Computed values

| Crystal | Space group | Theory | Remark | Result |
|---|---|---|---|---|
| NaBi | P4/mmm | r²SCAN+rVV10 | - | magnetic moment 0.00 μB/formula unit |
| TcMn2Si | I4/mmm | DFT (r2SCAN) | - | net magnetic moment 0.33 μB per formula unit |
| VMn2Cs3O6 | P-1 | DFT (r2SCAN) | another spin order may be lower | total magnetic moment per formula unit 6.0 μB |
| Pt5Fe2Ge | Pbam | DFT (r2SCAN) | - | net moment per formula unit 0.00 μB |
| Al2AgCo | P4mm | DFT (PBE) | another spin order may be lower | net moment 0.75 μB/formula unit |
| CrAuS2 | R-3m | PW91 | - | magnetic moment 0.00 μB per formula unit |
| Ti4CrN4 | I4/m | DFT (LDA) | - | net moment 0.39 μB/formula unit |
| Rb2KNiF6 | I4/mmm | r²SCAN+U | - | magnetic moment per formula unit 1.0 μB |